First-principles data

Crystal  Symmetry  System  Method  Remark  Energy relative to the Cm ordering with 67% unlike pairs [meV atom⁻¹]
monoclinic Cs3PSeS2  #8  Cm-type order, 33% pairs of dissimilar atoms  SCAN  doubtful: it includes the strain energy of another functional's geometry  0.093